Simulation summary

Na2Be2O3 (#14); CHGNet 0.3.0 (machine-learned potential); volume of the conventional unit cell 129.0 Å³; number of atoms in the cell 14
CoPdSi (#216); GGA-PBEsol; volume of the conventional unit cell 160.7 Å³; number of formula units Z 4
CsSmSiS4 (P212121); r2SCAN+rVV10; volume of the conventional unit cell 754.3 Å³; number of formula units Z 4
CsIBr (#139); r2SCANh; volume of the conventional unit cell (12 atoms) 601.7 Å³; volume per atom 50.14 Å³
In2Ga2Te3Se3 (#8); HSE06+D3(BJ); volume of the conventional unit cell 545.0 Å³; number of formula units Z 2
W2HfSi6 (#12); GGA-PBEsol; volume of the conventional unit cell 257.5 Å³; number of atoms in the cell 18
TaCu5 (#12); HSE; volume of the conventional unit cell 156.5 Å³; number of atoms in the cell 12
Os3Ge7 (#229); GGA-PBE; volume of the conventional unit cell (Z = 4) 681.2 Å³
TaTi2Mo3Al2 (C2); N12; volume of the conventional unit cell 249.0 Å³; number of formula units Z 2; volume per atom 15.56 Å³
BaSrAu2In2 (#164); r²SCAN; volume of the conventional unit cell 175.2 Å³; number of formula units Z 1; volume per atom 29.20 Å³
Ga2B2N3As (#156); r2SCAN+rVV10; volume of the conventional unit cell (8 atoms) 101.4 Å³; volume per atom 12.68 Å³
MgAcSiBr (#166); SevenNet-0+D3(BJ) (machine-learned potential); volume of the conventional unit cell (hexagonal axes, Z = 6) 673.1 Å³
Ga3Al2As2Sb3 (#160); r2SCAN+D3(BJ); volume of the conventional unit cell (hexagonal axes) 779.7 Å³; number of atoms in the cell 30; volume per atom 25.99 Å³
EuFe4Al8 (#139); r²SCAN; volume of the conventional unit cell (Z = 2) 388.4 Å³
Nb2AuC (R3m); PET-OMat-S (machine-learned potential); volume of the conventional unit cell (hexagonal axes, Z = 3) 183.2 Å³
Pd2Ge (#62); r²SCAN; volume of the conventional unit cell (12 atoms) 182.0 Å³
BeAu2O3(OH)F (#11); r2SCAN+rVV10; volume of the conventional unit cell (36 atoms) 436.7 Å³
Heusler Ru2TiSn (Fm-3m); GGA-PBE; volume of the conventional unit cell (16 atoms) 249.4 Å³
NaTaSeS (#156); r²SCAN; volume of the conventional unit cell 76.00 Å³; number of formula units Z 1; volume per atom 19.00 Å³
Ti2NbO6 (#136); r2SCAN+U; volume of the conventional unit cell 198.4 Å³; number of formula units Z 2
cubic double perovskite strontium zinc tungstate; GGA-PBEsol; volume of the conventional unit cell 500.1 Å³; number of atoms in the cell 40
CdIn2GeN4 (#7); r²SCAN; volume of the conventional unit cell (Z = 2) 229.4 Å³; volume per atom 14.34 Å³
SrRh2Sn2 (Fmmm); GGA-PBEsol; volume of the conventional unit cell 442.2 Å³; number of atoms in the cell 20
LaCuTeSe (Pmmn); r²SCAN; volume of the conventional unit cell (8 atoms) 215.0 Å³